Simulation summary

HSE06 hybrid DFT run on Ga2AlB3N2As4 (Cm) finished: conventional cell volume (24 atoms) = 347.4 Å³
r2SCAN+U run on CeMo3B4O12 (R32, rhombohedral) finished: unit-cell volume (hexagonal axes, 60 atoms) = 675.6 Å³
r2SCAN+rVV10 run on Na2ScCl5 (Cmcm) finished: volume of the conventional unit cell (32 atoms) = 872.0 Å³
DFT (PBEsol) run on V2InLaO8 (I-4m2, tetragonal) finished: unit cell volume (Z = 2) = 326.5 Å³
PET-OMAD-S (machine-learned potential) run on rock-salt BiY finished: volume of the conventional unit cell (Z = 4) = 242.5 Å³
HSE06 hybrid DFT run on BiDyBa2O6 (R-3, rhombohedral) finished: cell volume V (hexagonal axes) = 471.9 Å³, number of atoms in the cell = 30
r2SCAN meta-GGA run on YMn15Ni16 (Fm-3m) finished: conventional cell volume = 1647 Å³, number of atoms in the cell = 128, volume per atom = 12.87 Å³
PET-OMat-S (machine-learned potential) run on Hf3Ru4In (C2/m) finished: cell volume V (16 atoms) = 270.4 Å³
r2SCAN meta-GGA run on MnZn3PrN4 (P-1, triclinic) finished: cell volume V (36 atoms) = 449.6 Å³, volume per atom = 12.49 Å³
GFN1-xTB (tight binding) run on Cu5FBr4 (I4/mmm, tetragonal) finished: unit-cell volume = 391.7 Å³, number of formula units Z = 2, volume per atom = 19.58 Å³
r2SCAN+D3(BJ)-ATM+SOC run on AgRu3Ti4 (Pmmm, orthorhombic) finished: cell volume = 119.2 Å³, number of atoms in the cell = 8
WC run on MgSr3N (Pm-3m, cubic) finished: unit cell volume = 149.3 Å³, number of formula units Z = 1, volume per atom = 29.87 Å³
PET-OMat-S (machine-learned potential) run on AlGaZr6 (P-6m2, hexagonal) finished: volume of the conventional unit cell = 167.8 Å³, number of formula units Z = 1
r2SCAN+rVV10 run on Ta2O7N (P4mm, tetragonal) finished: cell volume V (Z = 1) = 124.0 Å³
r2SCAN+U run on RhCoLi2O4 (Imma, orthorhombic) finished: cell volume V (32 atoms) = 280.0 Å³
DFT-LDA run on wurtzite ZnTe (P63mc) finished: unit cell volume = 106.8 Å³, number of atoms in the cell = 4